manganese tantalum sulfide (MnTa₂S₆) in C2/m by r2SCAN+rVV10 => energy above hull (E_hull) 48 meV per atom, cohesive energy per atom 5.32 eV atom⁻¹, ρ 5.76 g cm⁻³, formation energy with SOC -1.031 eV atom⁻¹
AgPtPS₂ in Cmc2₁ by DFT-r2SCAN => energy above hull (E_hull) 10 meV per atom, cohesive energy per atom 4.01 eV atom⁻¹, ρ 7.19 g cm⁻³, formation energy with SOC -0.438 eV atom⁻¹
potassium thallium silver chloride (KTlAg₂Cl₆) in R3 by r2SCAN+rVV10 => energy above hull (E_hull) 33 meV per atom, cohesive energy per atom 2.85 eV atom⁻¹, ρ 4.27 g cm⁻³, formation energy with SOC -1.088 eV atom⁻¹
orthorhombic lithium manganese(III) oxide by r2SCAN+U => energy above hull (E_hull) 10 meV per atom, ρ 4.23 g cm⁻³ [experiment: density = 4.2 g/cm³ (orthorhombic)]
potassium mercury aluminum selenide (KHg₂AlSe₄) in I222 by r2SCAN+rVV10 => energy above hull (E_hull) 26 meV per atom, cohesive energy per atom 2.89 eV atom⁻¹, ρ 5.69 g cm⁻³, formation energy with SOC -0.775 eV atom⁻¹
C₇H₆ClNO₂ in P-1 by r2SCAN+rVV10 => energy above hull (E_hull) 297 meV per atom, cohesive energy per atom 4.96 eV atom⁻¹, ρ 1.67 g cm⁻³
potassium strontium antimonide (KSrSb) in P4/nmm by r2SCAN+rVV10 => energy above hull (E_hull) 65 meV per atom, cohesive energy per atom 2.81 eV atom⁻¹, ρ 3.18 g cm⁻³, formation energy with SOC -0.925 eV atom⁻¹
Rb₂IrCl₂F₄ in C2/m by DFT-r2SCAN => energy above hull (E_hull) 32 meV per atom, cohesive energy per atom 3.71 eV atom⁻¹, ρ 4.49 g cm⁻³, formation energy with SOC -2.092 eV atom⁻¹
C14H17NO5 in P21 by r2SCAN+rVV10 => energy above hull (E_hull) 269 meV per atom, cohesive energy per atom 4.74 eV atom⁻¹, ρ 1.41 g cm⁻³
copper germanium sulfide in Cmc2₁ by DFT-r2SCAN => energy above hull (E_hull) 16 meV per atom, cohesive energy per atom 3.82 eV atom⁻¹, ρ 4.48 g cm⁻³ [experiment: Cu2GeS3 (α, tetragonal): density = 4.46 g/cm³ (experimental)]
magnesium cadmium zinc sulfide (Mg₂CdZn₂S₅) in I-4m2 by DFT-r2SCAN => energy above hull (E_hull) 26 meV per atom, cohesive energy per atom 3.42 eV atom⁻¹, ρ 3.43 g cm⁻³
lanthanum vanadium nitride (LaVN₃) in P1 by DFT-r2SCAN => energy above hull (E_hull) 52 meV per atom, cohesive energy per atom 5.85 eV atom⁻¹, ρ 5.98 g cm⁻³
Sr₇Sn(BO₃)₆ in R-3 by DFT-r2SCAN => energy above hull (E_hull) 0.0 meV per atom, cohesive energy per atom 6.21 eV atom⁻¹, ρ 4.34 g cm⁻³, formation energy with SOC -2.954 eV atom⁻¹
C₇H₄IN in P2₁/c by r2SCAN+rVV10 => energy above hull (E_hull) 377 meV per atom, cohesive energy per atom 5.20 eV atom⁻¹, ρ 2.23 g cm⁻³, formation energy with SOC 0.148 eV atom⁻¹
yttrium copper oxide (Y₂CuO₄) in I4/mmm by DFT-r2SCAN => energy above hull (E_hull) 31 meV per atom, cohesive energy per atom 6.31 eV atom⁻¹, ρ 5.90 g cm⁻³
cerium yttrium neptunium oxide (CeY₂NpO₈) in Pmmm by DFT-r2SCAN => energy above hull (E_hull) 10 meV per atom, cohesive energy per atom 6.86 eV atom⁻¹, ρ 7.45 g cm⁻³, formation energy with SOC -3.605 eV atom⁻¹
Hg3CrSe2F6 in P-3m1 by r2SCAN+U+rVV10 => energy above hull (E_hull) 83 meV per atom, ρ 6.97 g cm⁻³, formation energy with SOC -1.642 eV atom⁻¹
In2HfTeO8 in Cmmm by DFT-r2SCAN => energy above hull (E_hull) 78 meV per atom, cohesive energy per atom 5.07 eV atom⁻¹, ρ 7.34 g cm⁻³, formation energy with SOC -2.050 eV atom⁻¹
bismuth aluminum oxide (BiAlO₃) in Pnma by DFT-r2SCAN => energy above hull (E_hull) 73 meV per atom, cohesive energy per atom 5.12 eV atom⁻¹, ρ 8.71 g cm⁻³, formation energy with SOC -2.141 eV atom⁻¹ [experiment: BiAlO3 (perovskite, R3c): density = 8.201 g/cm³ (from unit-cell volume)]
cesium praseodymium promethium sulfide (Cs₃Pr₂PmS₆) in C2/m by r2SCAN+rVV10 (remark: 4f levels left out) => energy above hull (E_hull) 3 meV per atom, ρ 4.53 g cm⁻³
strontium gallium iridium oxide (Sr₂GaIrO₆) in P2₁/c by DFT-r2SCAN => energy above hull (E_hull) 16 meV per atom, cohesive energy per atom 5.20 eV atom⁻¹, ρ 7.41 g cm⁻³, formation energy with SOC -2.158 eV atom⁻¹
CsKPtS2 in Imm2 by r2SCAN+rVV10 => energy above hull (E_hull) 31 meV per atom, cohesive energy per atom 3.89 eV atom⁻¹, ρ 5.41 g cm⁻³, formation energy with SOC -1.080 eV atom⁻¹
KTP-type RbSnO(AsO₄) by DFT-r2SCAN => energy above hull (E_hull) 0.0 meV per atom, cohesive energy per atom 4.41 eV atom⁻¹, ρ 4.68 g cm⁻³, formation energy with SOC -1.774 eV atom⁻¹
LaGaO2S in P4mm by DFT-r2SCAN => energy above hull (E_hull) 80 meV per atom, cohesive energy per atom 5.57 eV atom⁻¹, ρ 5.37 g cm⁻³
C₂₂H₁₉NOSe in P1 by r2SCAN+rVV10 => energy above hull (E_hull) 190 meV per atom, cohesive energy per atom 5.12 eV atom⁻¹, ρ 1.49 g cm⁻³
CuI₂Br₄ in P1 by r2SCAN+rVV10 => energy above hull (E_hull) 78 meV per atom, cohesive energy per atom 1.99 eV atom⁻¹, ρ 4.85 g cm⁻³, formation energy with SOC -0.146 eV atom⁻¹
cesium thallium indium iodide (CsTl₃In₂I₆) in C2/m by r2SCAN+rVV10 => energy above hull (E_hull) 52 meV per atom, cohesive energy per atom 2.61 eV atom⁻¹, ρ 5.48 g cm⁻³, formation energy with SOC -0.735 eV atom⁻¹
rubidium sodium cobalt chloride (RbNaCo₂Cl₆) in C2/c by r2SCAN+U+rVV10 => energy above hull (E_hull) 76 meV per atom, ρ 2.92 g cm⁻³
Li2Y2PaSe6 in C2/m by r2SCAN+rVV10 => energy above hull (E_hull) 31 meV per atom, cohesive energy per atom 5.03 eV atom⁻¹, ρ 5.34 g cm⁻³, formation energy with SOC -1.842 eV atom⁻¹
YBi2ScO6 in R3 by DFT-r2SCAN => energy above hull (E_hull) 65 meV per atom, cohesive energy per atom 5.50 eV atom⁻¹, ρ 7.24 g cm⁻³, formation energy with SOC -2.435 eV atom⁻¹
C₁₅H₁₅N₃O₅ in P-1 by r2SCAN+rVV10 => energy above hull (E_hull) 183 meV per atom, cohesive energy per atom 5.04 eV atom⁻¹, ρ 1.54 g cm⁻³
B-gadolinia by DFT-r2SCAN => energy above hull (E_hull) 21 meV per atom, cohesive energy per atom 7.01 eV atom⁻¹, ρ 8.32 g cm⁻³ [experiment: density = 8.298 g/cm³ (monoclinic)]